{"formula": "Zr3O4", "sg": "I4/mmm", "xc": "HISS", "volume of the conventional unit cell [Å³]": 170.0, "number of atoms in the cell": 14}
{"formula": "Ba9Ge4O", "sg": "I4/m", "xc": "r²SCAN", "volume of the conventional unit cell [Å³]": 1018, "number of atoms in the cell": 28}
{"formula": "LaIr2SnGe", "sg": "P4/nmm", "xc": "r²SCAN", "volume of the conventional unit cell [Å³]": 204.5, "number of atoms in the cell": 10}
{"formula": "LiScZrS4", "sg": "Imma", "xc": "r²SCAN", "volume of the conventional unit cell (28 atoms) [Å³]": 600.3}
{"formula": "β-Si3N4", "xc": "LDA", "volume of the conventional unit cell [Å³]": 144.5, "number of formula units Z": 2}
{"formula": "Rb2Li2CaBr6", "sg": "C2/m", "xc": "r2SCAN+rVV10", "volume of the conventional unit cell (22 atoms) [Å³]": 732.2, "volume per atom [Å³]": 33.28}
{"formula": "ordered Cs0.25K0.75Br", "sg": "Im-3m", "xc": "SevenNet-l3i5 (machine-learned potential)", "volume of the conventional unit cell (16 atoms) [Å³]": 575.5, "volume per atom [Å³]": 35.97}
{"formula": "Pt2AuZn3", "sg": "P4/mmm", "xc": "PBEsol", "volume of the conventional unit cell [Å³]": 86.63, "number of formula units Z": 1}